Calculated properties

## Rb2BrF [P4/nmm]
r2SCAN+rVV10 shifted to the HSE06 gap results
RI (long-wavelength limit): 1.55
electronic dielectric constant: 2.40
n at 589 nm: 1.57
long-wavelength birefringence: 0.006
Δn at 589 nm: 0.007
Abbe number: 43

## MgNb₂Ni₃ [P4/mmm], -0.8% (001) biaxial strain
r2SCAN results
remark: without LO-TO splitting
highest Γ-point phonon frequency: 294 cm⁻¹

## LaAgO3 [Pbcm]
r2SCAN results
formation energy relative to the convex hull: 0.0 meV per atom
cohesive energy of the solid: 5.06 eV per atom
mass per unit volume: 6.53 g cm⁻³

## Y₂ZrP₃ [I4/mmm], -0.5% (001) biaxial strain
HSE06 results
min. optical phonon freq. at Γ (imag. as negative): 106.5 cm⁻¹

## AgIn(BF₄)₂ [P-3]
r2SCAN results
remark: has imaginary modes; without LO-TO splitting
highest Γ-point phonon frequency: 1084 cm⁻¹

## Zr₃Fe [Immm]
r2SCAN results
4d-projected electron count per Zr site in the occupied bands: 3.1
centre of gravity of the occupied Zr 4d states with respect to the Fermi energy: -1.77 eV
3d-projected electron count per Fe site in the occupied bands: 6.9
centre of gravity of the occupied Fe 3d states with respect to the Fermi energy: -1.88 eV

## tetragonal Nb₅Ge₃
r2SCAN results
average phonon frequency of the Nb atoms: 179 cm⁻¹
average phonon frequency of the Ge atoms: 195 cm⁻¹

## W6OsPt [Pm-3]
r2SCAN results
TD-DFT optical penetration depth δ_p at λ = 30.4 nm: 15.1 nm
TD-DFT optical penetration depth δ_p at λ = 58.4 nm: 4.5 nm
30.4 nm reflectivity calculated with time-dependent DFT: 0.66 %
58.4 nm reflectivity calculated with time-dependent DFT: 36.2 %